Simulation summary

SnIr₂LaGe (space group P4/nmm); r2SCAN; closest Ir–Ge contact distance 2.50 Å; closest Ir–Sn contact distance 2.63 Å; closest La–Ge contact distance 3.29 Å
Na2H4Te2O7 (space group P-1); r2SCAN; closest H–O contact distance 0.98 Å; closest Te–O contact distance 1.85 Å; closest Na–O contact distance 2.33 Å
Sb₃O₄Cl (space group P2/c); r2SCAN; closest Sb–O contact distance 1.97 Å; closest Sb–Cl contact distance 2.97 Å
Hg₄BiSe₂Cl₅ (space group P2₁/c); r2SCAN+rVV10; closest Hg–Se contact distance 2.49 Å; d_NN(Hg–Hg) 2.58 Å; closest Bi–Cl contact distance 2.65 Å
C₂₁H₁₂OS₂ (space group P2/c); r2SCAN+rVV10; closest C–H contact distance 1.08 Å; closest C–O contact distance 1.22 Å; d_NN(C–C) 1.38 Å; closest C–S contact distance 1.70 Å
Ba₂GeP₂ (space group P2₁/c); r2SCAN+rVV10; closest Ge–P contact distance 2.29 Å; closest Ba–P contact distance 3.20 Å
CuZn2F6 (space group P42/mnm); r2SCAN; closest Cu–F contact distance 1.92 Å; closest Zn–F contact distance 1.96 Å
Zn₅FeSc₆ (space group Immm); r2SCAN; closest Sc–Fe contact distance 2.78 Å; closest Sc–Zn contact distance 2.83 Å
AuNaRbAs (space group P2₁/m); r2SCAN+rVV10; closest Au–As contact distance 2.51 Å; closest Na–As contact distance 3.08 Å; closest Rb–As contact distance 3.38 Å
Ca2Mn2C3 (space group C2/m); r2SCAN; closest Mn–C contact distance 1.79 Å; closest Ca–C contact distance 2.51 Å
IrRuNiTi (space group Pmmm); r2SCAN; closest Ni–Ir contact distance 2.63 Å; closest Ti–Ru contact distance 2.63 Å
Os₂RbO₆ (space group Fd3̄m); r2SCAN; closest Os–O contact distance 1.91 Å; closest Rb–O contact distance 3.12 Å
Al₃CuRh₂ (space group Cmmm); r2SCAN; closest Rh–Al contact distance 2.56 Å; closest Cu–Al contact distance 2.57 Å
FeSc₂Si₂ (space group P4/mbm); r2SCAN; d_NN(Si–Si) 2.42 Å; closest Fe–Si contact distance 2.46 Å; closest Sc–Si contact distance 2.68 Å
GaAu₃Si (space group Cmcm); r2SCAN; closest Au–Si contact distance 2.39 Å; closest Au–Ga contact distance 2.66 Å
Cu₂LaAs₂O₄Te₂ (space group C2/m); r2SCAN; closest As–O contact distance 1.73 Å; closest La–O contact distance 2.46 Å; closest Cu–Te contact distance 2.58 Å
HgFr₂F₆ (space group Fm3̄m); r2SCAN; closest Hg–F contact distance 2.08 Å; closest Fr–F contact distance 3.31 Å
Fe3CoPt4 (space group Pmma); r2SCAN; closest Fe–Pt contact distance 2.61 Å; closest Co–Pt contact distance 2.66 Å
MgKAsI₆ (space group P312); r2SCAN+rVV10; closest As–I contact distance 2.88 Å; closest Mg–I contact distance 2.90 Å; closest K–I contact distance 3.43 Å
IrSrKH₆ (space group F4̄3m); r2SCAN; closest Ir–H contact distance 1.67 Å; closest K–H contact distance 2.75 Å; closest Sr–H contact distance 2.75 Å
C₁₂H₄₄Cl₂MnN₈O₁₀ (space group P1̄); r2SCAN+U+rVV10; closest H–O contact distance 0.97 Å; closest H–C contact distance 1.09 Å; closest N–C contact distance 1.47 Å; closest H–Cl contact distance 2.15 Å; closest Mn–O contact distance 2.15 Å
Ni₂La₃Si₂N₃ (space group I4/mmm); r2SCAN; closest Si–N contact distance 1.76 Å; closest Ni–Si contact distance 2.27 Å; closest La–N contact distance 2.49 Å
CaBi3O7 (space group Pnma); r2SCAN; closest Bi–O contact distance 2.01 Å; closest Ca–O contact distance 2.33 Å
C23H14O3 (space group P-1); r2SCAN+rVV10; closest C–H contact distance 1.08 Å; closest C–O contact distance 1.22 Å; d_NN(C–C) 1.35 Å